[HSE] trigonal TlBiVBr6 [P-31c]: calculated energy band gap = 2.99 eV
[HSE] monoclinic Sc2Ti5O13 [C2/c]: calculated energy band gap = 4.20 eV
[GGA-PBEsol] Ru3CuPtNi7 [Pmmm]: calculated energy band gap = 0.00 eV
[HSE] monoclinic CsPuGeTe3 [P21/m]: calculated energy band gap = 1.05 eV
[r²SCAN] tetragonal MnInSn [P4/mbm]: calculated energy band gap = 0.00 eV
[r²SCAN] tetragonal Ag2CuAsSe4 [I-4]: calculated energy band gap = 0.00 eV
[r²SCAN+rVV10] monoclinic zirconium triselenide [P21/m]: calculated energy band gap = 0.61 eV; vs experimental value: optical gap = 1.25 eV (ZrSe3 type)
[HSE] chalcopyrite ZnGeSb2: calculated energy band gap = 0.61 eV
[r²SCAN] monoclinic BaV12S16 [Cm]: calculated energy band gap = 0.36 eV
[HSE] liberite (lithium beryllium silicate): calculated energy band gap = 8.02 eV
[r²SCAN+D4] tetragonal CaY14HfON15 [P4/mmm]: calculated energy band gap = 0.00 eV
[HSE] monoclinic KCuSe3 [C2/c]: calculated energy band gap = 0.00 eV
[HSE] Fr3VCl6·4H2O [Immm]: calculated energy band gap = 3.51 eV
[r²SCAN] YScO2Te [P21/m]: calculated energy band gap = 1.63 eV
[HSE] orthorhombic SrAg2GeO4 [I222]: calculated energy band gap = 1.10 eV
[vdW-DF-C09] YMn2Si2 [I4/mmm], (100) surface, 3.8 Å film: calculated energy band gap = 0.00 eV
[GGA-PBEsol] trigonal Mo4AsP7 [P3m1]: calculated energy band gap = 0.00 eV
[sX-LDA] orthorhombic Ag2ZnGeSe3Te [Ama2]: calculated energy band gap = 0.00 eV
[HSE] tetragonal MnNi2Ga3 [P4/mmm]: calculated energy band gap = 0.00 eV
[HSE] CsEuP4O12 [P21/c]: calculated energy band gap = 3.66 eV
[r²SCAN] pyrochlore Hg2Ru2O7: calculated energy band gap = 0.08 eV
[MS0] MgPd3Ag2 [P-3m1]: calculated energy band gap = 0.00 eV
[GW (G0W0@PBEsol)] orthorhombic BeZnSeTe [Ima2]: calculated energy band gap = 2.39 eV
[HSE] orthorhombic RbKLa2S4 [Pnma]: calculated energy band gap = 3.49 eV
[GGA-PBEsol] rhombohedral Na2SrPbCl6 [R3]: calculated energy band gap = 4.30 eV
[r²SCAN] CsGaS2-mC16 [C2/c]: calculated energy band gap = 3.76 eV
[r²SCAN] rhombohedral La3MnCo8 [R3m]: calculated energy band gap = 0.00 eV
[r²SCAN] orthorhombic SrRuGa4 [Pmma]: calculated energy band gap = 0.00 eV
[HSE] In5N3As2 [R3m]: calculated energy band gap = 0.00 eV
[HSE] LiLa3SnTe3 [Cc]: calculated energy band gap = 0.28 eV
[r²SCAN+U] LiMnVF6 [P321]: calculated energy band gap = 1.87 eV
[LDA] 4H hexagonal metallic silver, under biaxial strain of -2% in the (0001) plane: calculated energy band gap = 0.00 eV; vs experimental value: unstrained Ag (phase not stated): band gap = 0 eV (a metal, no gap)